| Crystal | Symmetry | lab value | Theory | Remark | Result |
|---|---|---|---|---|---|
| VRu6Si5 | Cmmm, No. 65 | - | DFT (r2SCAN) | - | energy above the convex hull 22 meV atom⁻¹; cohesive energy 6.11 eV/atom; density of states at the Fermi energy 0.11 per eV per atom; bare electronic specific heat coefficient γ 3.1 mJ/(mol K²); crystal density 8.82 g cm⁻³ |
| FeZn7 | Fm-3m, No. 225 | - | PBEsol+DMFT | - | Sommerfeld coefficient γ 24.912 mJ/(mol K²) |
| Sr2CuAu6Si | R-3m | - | DFT (r2SCAN) | - | energy above the convex hull 72 meV atom⁻¹; cohesive energy 3.76 eV/atom; density of states at the Fermi energy 0.36 per eV per atom; bare electronic specific heat coefficient γ 8.5 mJ/(mol K²); crystal density 10.73 g cm⁻³; energy of formation including the spin-orbit interaction -0.490 eV/atom |
| RbAg2ZnF8 | P-1, No. 2 | - | DFT (r2SCAN) | - | energy above the convex hull 75 meV atom⁻¹; cohesive energy 3.11 eV/atom; density of states at the Fermi energy 0.32 per eV per atom; bare electronic specific heat coefficient γ 9.0 mJ/(mol K²); crystal density 4.53 g cm⁻³ |
| Zn3BN3 | P6_3/m, No. 176 | - | PET-MAD, harmonic, on a structure that the potential relaxed and DFT didn't | - | upper edge divided by lower edge of the lowest-frequency gap in the phonon spectrum computed with a machine-learning force field (1 without a gap) 1.49; zero-point energy from a machine-learned potential 83.3 meV atom⁻¹; vibrational entropy at 298 K from a machine-learning potential 131.6 J/(mol K) |
| ZrV3Ru4 | Im-3m, No. 229 | - | PBEsol+DMFT | - | Sommerfeld coefficient γ 37.376 mJ/(mol K²) |
| VAl10 | Fd-3m, No. 227 | Sommerfeld coefficient 19 mJ/(mol K²) (linear term fitted together with an Einstein term, below 5 K, low-temperature heat capacity), density 2.79 g/cm³ (pycnometric) | DFT (r2SCAN) | - | energy above the convex hull 25 meV atom⁻¹; cohesive energy 3.79 eV/atom; density of states at the Fermi energy 0.40 per eV per atom; bare electronic specific heat coefficient γ 10.4 mJ/(mol K²); crystal density 2.89 g cm⁻³ |
| Ag5Au4Zn2 | P2/m, No. 10 | - | DFT (r2SCAN) | - | energy above the convex hull 30 meV atom⁻¹; cohesive energy 2.91 eV/atom; density of states at the Fermi energy 0.26 per eV per atom; bare electronic specific heat coefficient γ 6.6 mJ/(mol K²); crystal density 12.85 g cm⁻³; energy of formation including the spin-orbit interaction -0.101 eV/atom |
| LaPd2InGa2 | P-3m1, No. 164 | - | DFT (r2SCAN) | - | energy above the convex hull 71 meV atom⁻¹; cohesive energy 4.09 eV/atom; density of states at the Fermi energy 0.57 per eV per atom; bare electronic specific heat coefficient γ 8.04 mJ/(mol K²); crystal density 8.29 g cm⁻³ |
| ScHfFe2 | P4/mmm | - | DFT (r2SCAN) | - | energy above the convex hull 197 meV atom⁻¹; cohesive energy 4.92 eV/atom; density of states at the Fermi energy 0.76 per eV per atom; bare electronic specific heat coefficient γ 7.20 mJ/(mol K²); crystal density 8.52 g cm⁻³; energy of formation including the spin-orbit interaction -0.001 eV/atom |
| a-Al2O3-SiO2-MgO (molar ratio 47.1:42.6:10.3) | - | - | r2SCAN+rVV10 | a learned potential made the glass | S_vib(300 K) 1.64 k_B per atom; phonon zero-point energy 94.5 meV atom⁻¹ |
| La3Rh4Ga4 | C2/m, No. 12 | - | DFT (r2SCAN) | - | energy above the convex hull 87 meV atom⁻¹; cohesive energy 4.89 eV/atom; density of states at the Fermi energy 0.69 per eV per atom; bare electronic specific heat coefficient γ 17.9 mJ/(mol K²); crystal density 7.98 g cm⁻³ |